Calculated properties

cubic ScZrRhPd in F4̄3m, no. 216 was studied in DFT (r2SCAN), where its reflectance at 450 nm equals 29 %, its reflectance at 550 nm equals 42 %, its reflectance at 633 nm equals 53 % and its reflectance at 650 nm equals 57 %.
Within WC, cubic Y₃GeC in Pm3̄m, no. 221 (constrained to the Y₃SnC lattice) is found to have an electronic density of states near the Fermi level (within about 0.2 eV) of 0.469 states/eV per atom.
Ba2PdPt2 in C2/c was studied in DFT (r2SCAN), where its worst-axis resistivity scaling figure of merit ρ0 × λ equals 87.4 ×10⁻¹⁶ Ω m².
Antisite antimony on the silver sublattice (Sb_Ag) in α-silver antimony disulfide in C2/c, no. 15 (4e site (0, 0.49, 0.25)) was studied in hybrid DFT (HSE06), where its transition level (0/2+) above Ev equals 1.06 eV, its transition level (0/2+) below Ec equals 1.06 eV, its acceptor level (-/0) above Ev equals 1.66 eV, its acceptor level (-/0) below Ec equals 0.46 eV, its double acceptor level (2-/-) above Ev equals 1.72 eV and its double acceptor level (2-/-) below Ec equals 0.40 eV.
Within a dielectric-dependent hybrid + SOC, the junction between β-Al₀.₅In₀.₂₅Ga₁.₂₅O₃ and β-Ga₂O₃, pseudomorphic on β-Ga₂O₃(010) (remark: this method failed a lab check: barrier for holes) is found to have a valence band step from β-Ga₂O₃ to β-Al₀.₅In₀.₂₅Ga₁.₂₅O₃ of 0.099 eV.
Within DFT (r2SCAN), orthorhombic VPd₂Au in Fmmm, no. 69 is found to have an atomic volume of 15.3 Å³ per atom.
K2La2ZrO6 in Cmcm was studied in DFT (r2SCAN), where its atomic volume equals 18.9 Å³ per atom.
hexagonal ScZrAu₂Ga₂ in P6̄m2, no. 187 was studied in DFT (r2SCAN), where its Vzz at the Sc nucleus equals -2.30 ×10²¹ V/m², its scandium electric field gradient (EFG) asymmetry parameter equals 0.00, its Sc quadrupolar coupling constant CQ (absolute value) equals 12.2 MHz, its highest-frequency Sc NQR line equals 2.62 MHz, its Vzz at the Zr nucleus equals -2.23 ×10²¹ V/m² and its zirconium electric field gradient (EFG) asymmetry parameter equals 0.00.
An iron substitutional on hafnium (Fe_Hf) in tetragonal hafnium titanate in I4₁/a, no. 88 was studied in hybrid DFT (HSE06), where its donor level (0/+) above Ev equals 0.56 eV, its donor level (0/+) below Ec equals 4.40 eV, its acceptor level (-/0) above Ev equals 0.64 eV, its acceptor level (-/0) below Ec equals 4.32 eV, its double acceptor level (2-/-) above Ev equals 3.10 eV and its double acceptor level (2-/-) below Ec equals 1.86 eV.
Within DFT (r2SCAN), monoclinic Sr₂Pt₂Si in C2/c, no. 15 is found to have a K0 of 73 GPa.
Within r2SCAN+rVV10 and r2SCAN, monoclinic BaSn₃S₄ in Pm, no. 6 (remark: signs depend on the cell's orientation) is found to have a piezoelectric coefficient e11 of -0.33 C/m2, a piezoelectric coefficient e12 of -0.24 C/m2, a piezoelectric coefficient e13 of -0.20 C/m2, a piezoelectric coefficient e15 of -0.18 C/m2, a piezoelectric coefficient e24 of -0.16 C/m2 and a piezoelectric coefficient e26 of -0.16 C/m2.
tetragonal ScNiZn₅ in P4/mmm, no. 123 was studied in DFT (r2SCAN), where its density of states at the Fermi energy equals 0.48 per eV per atom.
Co substituting for Ni (site 2 of 3) in MgHf2Ni9 in C2/m (1 in 27) was studied in DFT (r2SCAN), where its electronic density of states near the Fermi level (within about 0.4 eV) equals 0.849 states/eV per atom, its spin polarization P close to the Fermi level equals -29.11 %, its total magnetic moment per cell equals 6.611 μ_B and its highest spin moment of any atom equals 1.931 μ_B.
Within r2SCAN+rVV10, rhombohedral Ba₃CeScS₆ in R3̄c, no. 167 is found to have a calculated energy band gap of 0.68 eV.
Within SOGGA11, tetragonal Au₂Ag₂SnSb in I4mm, no. 107 (constrained to the Au₂Cu₂SnSb lattice) is found to have an electronic density of states near the Fermi level (within about 0.2 eV) of 0.312 states/eV per atom.
CuIn3Sb2Se2 in P-4m2 (on the lattice of CuIn3Sb2Te2) was studied in DFT (PBEsol), where its calculated energy band gap equals 0.00 eV.
Hydrogen in an interstitial position (Hᵢ) in tetragonal silicon(IV) sulfide in I4̄2d, no. 122 (defect formation energy minimized over growth conditions) was studied in r2SCAN with HSE06 band edges, where its formation energy (charge +1, Fermi level at VBM) equals -0.43 eV, its formation energy (charge 0, Fermi level at VBM) equals 2.94 eV and its formation energy (charge -1, Fermi level at VBM) equals 4.75 eV.
rhombohedral Ca₂IrGa₃ in R3̄m, no. 166 was studied in DFT (r2SCAN), where its Vzz at the Ca nucleus equals 1.01 ×10²¹ V/m², its calcium electric field gradient (EFG) asymmetry parameter equals 0.00, its Ca quadrupolar coupling constant CQ (absolute value) equals 0.998 MHz, its highest-frequency Ca NQR line equals 0.214 MHz, its Vzz at the Ga nucleus equals -7.72 ×10²¹ V/m² and its gallium electric field gradient (EFG) asymmetry parameter equals 0.24.
Within DFT (r2SCAN), SrCa2Pt2 in Cmc21 is found to have an interband contribution to ε2 at 0.5 eV of 63, an interband contribution to ε2 at 0.75 eV of 43, an interband contribution to ε2 at 1 eV of 27, an interband contribution to ε2 at 1.25 eV of 24, an interband contribution to ε2 at 1.5 eV of 13 and an interband contribution to ε2 at 2 eV of 12.
Within r2SCAN shifted to the HSE06 gap + SOC, orthorhombic caesium lead chloride in Pnma, no. 62 is found to have a refractive index n (λ → ∞) of 1.96, an optical permittivity ε_opt of 3.82, an index of refraction at 589 nm of 2.13, an optical anisotropy Δn in the long-wavelength limit of 0.030, a birefringence at 589 nm of 0.047 and a threshold energy for direct absorption of 1 per micrometer of 2.10 eV.
Within DFT (r2SCAN), hexagonal Ti₃FeAl₃Ge₂ in P6̄2m, no. 189 is found to have a distance between the nearest iron and aluminum atoms of 2.44 Å, a distance between the nearest titanium and iron atoms of 2.51 Å and a distance between the nearest aluminum and germanium atoms of 2.52 Å.
Within GFN1-xTB (tight binding), trigonal Al₆NP₄As in P3m1, no. 156 is found to have a min. optical phonon freq. at Γ (imag. as negative) of 40.36 cm-1.
Within PBEsol+DMFT, MgRu4Ga3 in R-3m is found to have a largest long-lived d-shell local moment in the paramagnetic state of 0.281 μ_B, a largest equal-time local magnetic moment of any d shell of 1.508 μ_B and a quasiparticle mass enhancement factor m*/mb of 1.292.
Within DFT (r2SCAN), weberite-type Sm₃TaO₇ in Cmcm, no. 63 is found to have a shear modulus of 91.6 GPa, a Young modulus of 233 GPa, a negative ratio of transverse to axial strain of 0.27, a calculated density of 8.03 g/cm^3, a K of 168 GPa and a universal anisotropic index of 0.07.